At the DFT-LDA level, InGa<sub>3</sub>Sb<sub>2</sub>As<sub>2</sub> (Pmm2, orthorhombic) shows a conventional cell volume of 210.2 Å³, a number of atoms in the cell of 8 and a volume per atom of 26.28 Å³.